Simulation summary

[DFT-r2SCAN] Au3Ag4 (Immm): ε_1 at 633 nm = -16, imaginary part of the dielectric constant at a wavelength of 633 nm = 2.3
[DFT-r2SCAN] InHf4C2S (P-6m2): ε_1 at 633 nm = 3.4, imaginary part of the dielectric constant at a wavelength of 633 nm = 16
[r²SCAN+rVV10] NiTlS (P21/c): ε_1 at 633 nm = 7.4, imaginary part of the dielectric constant at a wavelength of 633 nm = 14
[DFT-r2SCAN] Ca8ZnGa2 (C2/m): ε_1 at 633 nm = -5.6, imaginary part of the dielectric constant at a wavelength of 633 nm = 12
[r²SCAN+rVV10] Zr2PI2 (P-3m1): ε_1 at 633 nm = 5.4, imaginary part of the dielectric constant at a wavelength of 633 nm = 4.1
[DFT-r2SCAN] WZr2Si2 (P4/mbm): ε_1 at 633 nm = 3.9, imaginary part of the dielectric constant at a wavelength of 633 nm = 20
[DFT-r2SCAN] SnAlRu2 (P4/mmm): ε_1 at 633 nm = 8.7, imaginary part of the dielectric constant at a wavelength of 633 nm = 8.5
[DFT-r2SCAN] Rh3RuLa2Si4 (P-4m2): ε_1 at 633 nm = 2.1, imaginary part of the dielectric constant at a wavelength of 633 nm = 14
[DFT-r2SCAN] W8Mn (I4/mmm): ε_1 at 633 nm = -1.6, imaginary part of the dielectric constant at a wavelength of 633 nm = 24
[DFT-r2SCAN] InZn7Y2 (P-4m2): ε_1 at 633 nm = -2.2, imaginary part of the dielectric constant at a wavelength of 633 nm = 11
[DFT-r2SCAN] HfZr2Ni4Si4 (Immm): ε_1 at 633 nm = 4.0, imaginary part of the dielectric constant at a wavelength of 633 nm = 21
[DFT-r2SCAN] AuSrBaGeSi2 (Fmmm): ε_1 at 633 nm = 9.0, imaginary part of the dielectric constant at a wavelength of 633 nm = 15
[DFT-r2SCAN] InRhNiHf (F-43m): ε_1 at 633 nm = 3.8, imaginary part of the dielectric constant at a wavelength of 633 nm = 12
[DFT-r2SCAN] In3ZnAg4Sr2 (P-4m2): ε_1 at 633 nm = -15, imaginary part of the dielectric constant at a wavelength of 633 nm = 10
[DFT-r2SCAN] Mg4Ru (I4/m): ε_1 at 633 nm = 5.7, imaginary part of the dielectric constant at a wavelength of 633 nm = 15
[DFT-r2SCAN] PdNiNb (Cmcm): ε_1 at 633 nm = 8.3, imaginary part of the dielectric constant at a wavelength of 633 nm = 26
[DFT-r2SCAN] InNi2Sr2 (Immm): ε_1 at 633 nm = -4.2, imaginary part of the dielectric constant at a wavelength of 633 nm = 15
[DFT-r2SCAN] Al9Pt2Sr (I41/amd): ε_1 at 633 nm = -8.8, imaginary part of the dielectric constant at a wavelength of 633 nm = 28
[DFT-r2SCAN] Al5ZnNi6 (Cmmm): ε_1 at 633 nm = -1.5, imaginary part of the dielectric constant at a wavelength of 633 nm = 7.4
[DFT-r2SCAN] CuSi2P3 (Imm2): ε_1 at 633 nm = 16, imaginary part of the dielectric constant at a wavelength of 633 nm = 1.6
[DFT-r2SCAN] hexagonal ErH3: ε_1 at 633 nm = 8.8, imaginary part of the dielectric constant at a wavelength of 633 nm = 0.26
[DFT-r2SCAN] Ru3Y2Ge5 (Ibam): ε_1 at 633 nm = 10, imaginary part of the dielectric constant at a wavelength of 633 nm = 15
[DFT-r2SCAN] Ca2Zn4Ga3Al (P-4m2): ε_1 at 633 nm = 2.2, imaginary part of the dielectric constant at a wavelength of 633 nm = 22
[DFT-r2SCAN] HfSc3GeSi7 (Pmm2): ε_1 at 633 nm = 1.0, imaginary part of the dielectric constant at a wavelength of 633 nm = 23